Simulation summary

Compound	Space group	Functional	Result
CeFeSi-type GdTiGe	-	r2SCAN meta-GGA	states at the Fermi level per eV per atom of its element (Gd 5d) 0.27; states at the Fermi level per eV per atom of its element (Gd 4f) 0.009; states at the Fermi level per eV per atom of its element (Ti 3d) 0.62; states at the Fermi level per eV per atom of its element (Ge 4s) 0.003; states at the Fermi level per eV per atom of its element (Ge 4p) 0.054
YNb2Ru2	I4/mmm	r2SCAN meta-GGA	states at the Fermi level per eV per atom of its element (Y 4d) 0.55; states at the Fermi level per eV per atom of its element (Nb 4d) 0.61; states at the Fermi level per eV per atom of its element (Ru 4d) 0.41
LiCa₂Si₃	Pnnm	r2SCAN meta-GGA	states at the Fermi level per eV per atom of its element (Ca 3d) 0.19; states at the Fermi level per eV per atom of its element (Si 3p) 0.19
KCe₂Se₃	P6₃/mmc	r²SCAN+rVV10	states at the Fermi level per eV per atom of its element (Ce 5d) 0.59; states at the Fermi level per eV per atom of its element (Ce 4f) 0.46; states at the Fermi level per eV per atom of its element (Se 4p) 0.043
SrAg₂BSe₄	I222	r2SCAN meta-GGA	states at the Fermi level per eV per atom of its element (Ag 4d) 0.26; states at the Fermi level per eV per atom of its element (Sr 4d) 0.066; states at the Fermi level per eV per atom of its element (B 2p) 0.061; states at the Fermi level per eV per atom of its element (Se 4p) 0.51
La₂CoGa₇	P-4m2	r2SCAN meta-GGA	states at the Fermi level per eV per atom of its element (La 5d) 0.41; states at the Fermi level per eV per atom of its element (La 4f) 0.12; states at the Fermi level per eV per atom of its element (Co 3d) 0.60; states at the Fermi level per eV per atom of its element (Ga 4s) 0.042; states at the Fermi level per eV per atom of its element (Ga 4p) 0.15
Pd₂Au₈Sn	C2/m	r2SCAN meta-GGA	states at the Fermi level per eV per atom of its element (Pd 4d) 0.40; states at the Fermi level per eV per atom of its element (Au 5d) 0.10; states at the Fermi level per eV per atom of its element (Sn 5s) 0.16; states at the Fermi level per eV per atom of its element (Sn 5p) 0.45
Ba₈RhPdAg₂	P2/m	r2SCAN meta-GGA	states at the Fermi level per eV per atom of its element (Ba 5d) 0.48; states at the Fermi level per eV per atom of its element (Rh 4d) 0.094; states at the Fermi level per eV per atom of its element (Pd 4d) 0.035; states at the Fermi level per eV per atom of its element (Ag 4d) 0.011
Sc₃Hf₄Zr₂	P-1	r2SCAN meta-GGA	states at the Fermi level per eV per atom of its element (Sc 3d) 0.72; states at the Fermi level per eV per atom of its element (Hf 5d) 0.69; states at the Fermi level per eV per atom of its element (Zr 4d) 0.71
In2Ga3	Fdd2	r2SCAN meta-GGA	states at the Fermi level per eV per atom of its element (In 5s) 0.11; states at the Fermi level per eV per atom of its element (In 5p) 0.25; states at the Fermi level per eV per atom of its element (Ga 4s) 0.089; states at the Fermi level per eV per atom of its element (Ga 4p) 0.28
Ta3W2Mo	Cmmm	r2SCAN meta-GGA	states at the Fermi level per eV per atom of its element (Ta 5d) 0.48; states at the Fermi level per eV per atom of its element (W 5d) 0.75; states at the Fermi level per eV per atom of its element (Mo 4d) 0.73
La₂MgGa	P4/mmm	r2SCAN meta-GGA	states at the Fermi level per eV per atom of its element (La 5d) 1.35; states at the Fermi level per eV per atom of its element (La 4f) 0.16; states at the Fermi level per eV per atom of its element (Ga 4s) 0.046; states at the Fermi level per eV per atom of its element (Ga 4p) 0.84
ScPdAuIn	F-43m	r2SCAN meta-GGA	states at the Fermi level per eV per atom of its element (Sc 3d) 0.82; states at the Fermi level per eV per atom of its element (Pd 4d) 0.24; states at the Fermi level per eV per atom of its element (Au 5d) 0.10; states at the Fermi level per eV per atom of its element (In 5s) 0.043; states at the Fermi level per eV per atom of its element (In 5p) 0.48
ZrTa₂Si	Cmcm	r2SCAN meta-GGA	states at the Fermi level per eV per atom of its element (Zr 4d) 0.49; states at the Fermi level per eV per atom of its element (Ta 5d) 0.74; states at the Fermi level per eV per atom of its element (Si 3p) 0.073
La2MnC4	Ibam	r2SCAN meta-GGA	states at the Fermi level per eV per atom of its element (La 5d) 0.31; states at the Fermi level per eV per atom of its element (La 4f) 0.12; states at the Fermi level per eV per atom of its element (Mn 3d) 0.79; states at the Fermi level per eV per atom of its element (C 2p) 0.22
Fe₂Ni₃Pt₂	C2/m	r2SCAN meta-GGA	states at the Fermi level per eV per atom of its element (Fe 3d) 0.82; states at the Fermi level per eV per atom of its element (Ni 3d) 1.04; states at the Fermi level per eV per atom of its element (Pt 5d) 0.36
Rh₅IrPt₂	I4/mmm	r2SCAN meta-GGA	states at the Fermi level per eV per atom of its element (Rh 4d) 1.22; states at the Fermi level per eV per atom of its element (Ir 5d) 1.15; states at the Fermi level per eV per atom of its element (Pt 5d) 0.88
HfTi₂Ni₂Pd₂As₄	Pm	r2SCAN meta-GGA	states at the Fermi level per eV per atom of its element (Hf 5d) 0.16; states at the Fermi level per eV per atom of its element (Ti 3d) 0.37; states at the Fermi level per eV per atom of its element (Ni 3d) 0.16; states at the Fermi level per eV per atom of its element (Pd 4d) 0.059; states at the Fermi level per eV per atom of its element (As 4s) 0.003; states at the Fermi level per eV per atom of its element (As 4p) 0.065
Sc10C3Bi4	I4/mmm	r2SCAN meta-GGA	states at the Fermi level per eV per atom of its element (Sc 3d) 1.03; states at the Fermi level per eV per atom of its element (C 2p) 0.077; states at the Fermi level per eV per atom of its element (Bi 6s) 0.016; states at the Fermi level per eV per atom of its element (Bi 6p) 0.084
Ca₂RuAl₃	P6₃/mmc	r2SCAN meta-GGA	states at the Fermi level per eV per atom of its element (Ca 3d) 0.42; states at the Fermi level per eV per atom of its element (Ru 4d) 0.97; states at the Fermi level per eV per atom of its element (Al 3p) 0.54
WMo	Cmme	r2SCAN meta-GGA	states at the Fermi level per eV per atom of its element (W 5d) 0.35; states at the Fermi level per eV per atom of its element (Mo 4d) 0.44
YScNi	P2₁/m	r2SCAN meta-GGA	states at the Fermi level per eV per atom of its element (Y 4d) 1.02; states at the Fermi level per eV per atom of its element (Sc 3d) 1.06; states at the Fermi level per eV per atom of its element (Ni 3d) 0.34
HfZrTiNi₃PdAs₄	Pm	r2SCAN meta-GGA	states at the Fermi level per eV per atom of its element (Hf 5d) 0.21; states at the Fermi level per eV per atom of its element (Zr 4d) 0.28; states at the Fermi level per eV per atom of its element (Ti 3d) 0.52; states at the Fermi level per eV per atom of its element (Ni 3d) 0.19; states at the Fermi level per eV per atom of its element (Pd 4d) 0.079; states at the Fermi level per eV per atom of its element (As 4s) 0.006
Ce3RhPt2InPb2	Amm2	r2SCAN meta-GGA	states at the Fermi level per eV per atom of its element (Ce 5d) 0.47; states at the Fermi level per eV per atom of its element (Ce 4f) 2.10; states at the Fermi level per eV per atom of its element (Rh 4d) 0.27; states at the Fermi level per eV per atom of its element (Pt 5d) 0.093; states at the Fermi level per eV per atom of its element (In 5s) 0.019; states at the Fermi level per eV per atom of its element (In 5p) 0.37